[MACE-MPA-0 (machine-learned potential)] CdZn5O6 (R3): unit cell volume (hexagonal axes, Z = 3) = 470.7 Å³, volume per atom = 13.08 Å³